MnVO3 (R3c) / CHGNet 0.3.0 (machine-learned potential) / unit cell volume (hexagonal axes) 323.8 Å³ / number of atoms in the cell 30
Pd2MnIn (Fm-3m) / DFT-r2SCAN / unit cell volume (Z = 4) 259.2 Å³ / volume per atom 16.20 Å³